Simulation summary

## manganese titanium oxide MnTi2O5 (C2/c), at 300 kelvin
r²SCAN+U results
cubic forces at classical thermal displacements percent of harmonic: 15
four phonon percent of heat carrying phonons scattering: 6
tunnelling percent of conductivity: 14

## Ca3Si2P4 (P2_1/c), at 300 kelvin
DFT (r2SCAN) results
cubic forces at classical thermal displacements percent of harmonic: 18
four phonon percent of heat carrying phonons scattering: 4
tunnelling percent of conductivity: 7

## barium cobalt indium oxide Ba2CoInO5 (P2_1), at 300 kelvin
r²SCAN+U results
cubic forces at classical thermal displacements percent of harmonic: 21
four phonon percent of heat carrying phonons scattering: 5
tunnelling percent of conductivity: 12

## BaNiTeO6 (P312), at 600 kelvin
r²SCAN+U results
cubic forces at classical thermal displacements percent of harmonic: 19
four phonon percent of heat carrying phonons scattering: 11
tunnelling percent of conductivity: 5

## zinc manganese scandium sulfide ZnMnScS4 (Imma), at 600 kelvin
DFT (r2SCAN) results
cubic forces at classical thermal displacements percent of harmonic: 29
four phonon percent of heat carrying phonons scattering: 14
tunnelling percent of conductivity: 15

## La5GaSe8 (I-4), at 300 K
r²SCAN+rVV10 results
cubic forces at classical thermal displacements percent of harmonic: 16
four phonon percent of heat carrying phonons scattering: 23
tunnelling percent of conductivity: 33

## LiBeBO3 (P-1), at 600 K
DFT (r2SCAN) results
cubic forces at classical thermal displacements percent of harmonic: 19
four phonon percent of heat carrying phonons scattering: 17
tunnelling percent of conductivity: 9

## KNiAl2(PO4)3·2H2O (C2/c), at 300 kelvin
r²SCAN+U results
cubic forces at classical thermal displacements percent of harmonic: 14
tunnelling percent of conductivity: 33

## tungsten silicide W5Si3 (I4/mcm), at 600 kelvin
DFT (r2SCAN) results
cubic forces at classical thermal displacements percent of harmonic: 16
four phonon percent of heat carrying phonons scattering: 9
tunnelling percent of conductivity: 6

## Tm2CuB4O10 (P2_1/c), at 300 kelvin
DFT (r2SCAN) results
cubic forces at classical thermal displacements percent of harmonic: 11
four phonon percent of heat carrying phonons scattering: 5
tunnelling percent of conductivity: 7

## lanthanum uranium oxide La6UO12 (R-3), at 300 kelvin
DFT (r2SCAN) results
cubic forces at classical thermal displacements percent of harmonic: 13
four phonon percent of heat carrying phonons scattering: 5
tunnelling percent of conductivity: 9

## Y6TeO12 (R-3), at 600 kelvin
DFT (r2SCAN) results
cubic forces at classical thermal displacements percent of harmonic: 20
four phonon percent of heat carrying phonons scattering: 12
tunnelling percent of conductivity: 19

## magnesium nickel manganese oxide Mg3Ni3MnO8 (R-3m), at 300 kelvin
r²SCAN+U results
cubic forces at classical thermal displacements percent of harmonic: 15
four phonon percent of heat carrying phonons scattering: 3
tunnelling percent of conductivity: 4

## YAsTe (Pnma), at 600 kelvin
r²SCAN+rVV10 results
cubic forces at classical thermal displacements percent of harmonic: 22
four phonon percent of heat carrying phonons scattering: 9
tunnelling percent of conductivity: 6

## SrYCuTe2Se (Cmcm), at 300 kelvin
r²SCAN+rVV10 results
cubic forces at classical thermal displacements percent of harmonic: 21
four phonon percent of heat carrying phonons scattering: 11
tunnelling percent of conductivity: 10

## MnB (Cmcm), at 600 K
DFT (r2SCAN) results
cubic forces at classical thermal displacements percent of harmonic: 18
four phonon percent of heat carrying phonons scattering: 6
tunnelling percent of conductivity: 0.00